Simulation summary

| compound | symmetry | theory | remark | K/G | speed of longitudinal sound waves [km s⁻¹] | speed of sound (transverse waves) [km s⁻¹] | mean sound velocity v_m [km s⁻¹] | Debye temp. [K] | amorphous limit of the lattice thermal conductivity [W/(m·K)] |
|---|---|---|---|---|---|---|---|---|---|
| Sc4Ni3Cu | P4/mmm | r2SCAN | metallic, and in good metals electrons carry most of the heat | 2.32 | 5.66 | 2.96 | 3.31 | 392 | 1.0 |
| Nb₄AlC₂Sb | P6̄m2 | r2SCAN | metallic, and in good metals electrons carry most of the heat | 1.68 | 6.59 | 3.80 | 4.22 | 506 | 1.3 |
| SrLu2S4 | Pnma | r2SCAN | - | 1.77 | 4.62 | 2.62 | 2.92 | 303 | 0.67 |
| SrAlO(BO3) | Pccn | r2SCAN | - | 2.42 | 5.63 | 2.91 | 3.26 | 405 | 1.1 |
| Zr4Co2Zn5 | P2/m | r2SCAN | metallic, and in good metals electrons carry most of the heat | 2.78 | 4.66 | 2.30 | 2.58 | 298 | 0.78 |
| Gd₄Hf₃O₁₂ | P1̄ | r2SCAN | - | 2.23 | 5.56 | 2.94 | 3.29 | 412 | 1.1 |
| Y₂MgGa₂ | P4/mbm | r2SCAN | metallic, and in good metals electrons carry most of the heat | 1.47 | 5.12 | 3.05 | 3.38 | 352 | 0.77 |
| LaAg8Al4 | I4/mmm | r2SCAN | metallic, and in good metals electrons carry most of the heat | 3.16 | 4.19 | 1.98 | 2.22 | 252 | 0.66 |
| Ca₂Au₃Bi | Pmm2 | r2SCAN | metallic, and in good metals electrons carry most of the heat | 2.72 | 2.94 | 1.46 | 1.64 | 169 | 0.39 |
| Ag(BF₄)F | C2/c | r2SCAN | - | 3.50 | 3.13 | 1.42 | 1.60 | 201 | 0.59 |
| K₂AuAs | Cmcm | r2SCAN+rVV10 | - | 2.09 | 2.88 | 1.56 | 1.74 | 169 | 0.36 |
| AlTi₄Se₄S₄ | F4̄3m | r2SCAN | - | 1.89 | 5.07 | 2.83 | 3.15 | 338 | 0.77 |